* c-boron nitride: r2SCAN+D3(BJ) unit cell volume (8 atoms) 46.64 Å³
* SrYCuS3 (Pnma): r²SCAN cell volume V (24 atoms) 524.2 Å³
* CoFe (Pm-3m): GGA-PBEsol unit-cell volume 21.89 Å³, number of formula units Z 1, volume per atom 10.95 Å³
* ZrPdCuAl (P63mc): r²SCAN unit cell volume (8 atoms) 130.2 Å³
* NaRhTe2 (R-3m): TM conventional cell volume (hexagonal axes, 12 atoms) 295.2 Å³, volume per atom 24.60 Å³
* CaNiSi2 (Cmmm): PET-OMat-S (machine-learned potential) cell volume 270.5 Å³, number of atoms in the cell 16, volume per atom 16.91 Å³
* CdZnSn2Sb4 (Ama2): GGA-PBE unit cell volume 1105 Å³, number of formula units Z 4, volume per atom 34.53 Å³
* Mo3Ni2O8 (P63mc): r2SCAN+U volume of the unit cell (Z = 2) 283.9 Å³, volume per atom 10.92 Å³